First-principles data

SmRu4Sn6 (I-42m)
functional: r2SCAN
conventional cell volume (22 atoms): 464.6 Å³

monoclinic Ge3Si5 (Cm, #8)
functional: Tersoff (force field)
conventional cell volume: 354.1 Å³
number of formula units Z: 2

Sr2SiO4 (P21/m)
functional: rigid-ion Morse (force field)
conventional cell volume: 219.8 Å³
number of atoms in the cell: 14

hexagonal HfKPBr2 (P-6m2, #187)
functional: PET-MAD-S 1.6 (machine-learned potential)
conventional cell volume (Z = 1): 154.0 Å³

orthorhombic WMoTe4 (Pmn2_1, #31)
functional: r2SCAN+D3(BJ)
conventional cell volume: 311.5 Å³
number of formula units Z: 2

In6Bi2SbSe3 (C2/m)
functional: PET-MAD-S 1.6 (machine-learned potential)
conventional cell volume: 658.6 Å³
number of formula units Z: 2

hexagonal NiZrP (P6_3/mmc, #194)
functional: LDA
conventional cell volume: 84.53 Å³
number of atoms in the cell: 6

orthorhombic Ni4BaGe (Cmmm, #65)
functional: r2SCAN
conventional cell volume: 184.6 Å³
number of atoms in the cell: 12

Sc4In3N7 (I4/mmm)
functional: WC
conventional cell volume (28 atoms): 330.6 Å³

rhombohedral AlGa6As6Sb (R3m, #160)
functional: PET-MAD-S 1.6 (machine-learned potential)
conventional cell volume (hexagonal axes, Z = 3): 994.3 Å³

hexagonal ZnCoO2 (P-6m2, #187)
functional: vdW-DF-cx
conventional cell volume (4 atoms): 44.38 Å³

orthorhombic As4S4TeSe (Imm2, #44)
functional: PET-OMat-S+D3(BJ) (machine-learned potential)
remark: doubtful: it relaxed to a cell whose proportions differ from the given one's by over 8%
conventional cell volume: 495.5 Å³
number of formula units Z: 2

gray tin (Sn)
functional: LDA
conventional cell volume: 270.2 Å³
number of atoms in the cell: 8
volume per atom: 33.77 Å³

trigonal SnCoCuAu (P3m1, #156)
functional: PET-OMat-S (machine-learned potential)
conventional cell volume: 69.87 Å³
number of formula units Z: 1

defect stannite Ga2ZnSe4
functional: LDA
conventional cell volume (14 atoms): 316.5 Å³

orthorhombic Al3InP3Sb (Amm2, #38)
functional: HSE06
conventional cell volume: 378.9 Å³
number of formula units Z: 2
volume per atom: 23.68 Å³

monoclinic MoBaO4 (P2_1/m, #11)
functional: PET-MAD-S 1.6 (machine-learned potential)
conventional cell volume (Z = 2): 206.6 Å³

Ru
functional: r2SCAN+D3
conventional cell volume (2 atoms): 26.70 Å³

monoclinic Pd8SbP2 (C2/m, #12)
functional: r2SCAN
conventional cell volume (Z = 2): 338.3 Å³
volume per atom: 15.38 Å³

tetragonal MnS (I-4m2, #119)
functional: LAK
conventional cell volume (4 atoms): 89.24 Å³

Pr2Cd3Sb4 (P63mc)
functional: r2SCAN+rVV10
conventional cell volume: 560.7 Å³
number of formula units Z: 2

monoclinic InSbO4 (P2_1/c, #14)
functional: r2SCAN+rVV10
conventional cell volume (12 atoms): 145.4 Å³

orthorhombic Al5Rh3La2 (Ibam, #72)
functional: r2SCAN
conventional cell volume (40 atoms): 764.8 Å³

monoclinic Mg6Te5Se (C2/m, #12)
functional: HSE06
conventional cell volume: 602.8 Å³
number of formula units Z: 2

Ba16Ga8TaNb7O48 (Fm-3m)
functional: r2SCAN
conventional cell volume: 4195 Å³
number of formula units Z: 4

rhombohedral Al3Ga2P3Sb2 (R3m, #160)
functional: r2SCAN
conventional cell volume (hexagonal axes, 30 atoms): 711.6 Å³
volume per atom: 23.72 Å³

rock-salt SnAs (Fm-3m)
functional: PBE+D3(BJ)
conventional cell volume: 188.1 Å³
number of atoms in the cell: 8

orthorhombic NaKS (Pnma, #62)
functional: r2SCAN
conventional cell volume (Z = 4): 299.2 Å³

trigonal SnBeNa2P2 (P3m1, #156)
functional: N12
conventional cell volume (Z = 1): 123.8 Å³

Cd5SeTe4 (I-4m2)
functional: vdW-DF2
conventional cell volume: 738.9 Å³
number of atoms in the cell: 20
volume per atom: 36.95 Å³

tetragonal In4TiSc3 (I4/mmm, #139)
functional: SevenNet-l3i5 (machine-learned potential)
conventional cell volume: 349.9 Å³
number of atoms in the cell: 16
volume per atom: 21.87 Å³

hexagonal WHfN2 (P-6m2, #187)
functional: CHGNet 0.3.0 (machine-learned potential)
conventional cell volume: 44.28 Å³
number of formula units Z: 1